Computed values

calcium bismuth tin oxide (CaBi2SnO6) (R3) by r2SCAN meta-GGA -> conventional cell volume (hexagonal axes, 30 atoms) 445.0 Å³
LiPa9 (C2/m) by r2SCAN meta-GGA -> unit cell volume (Z = 4) 971.2 Å³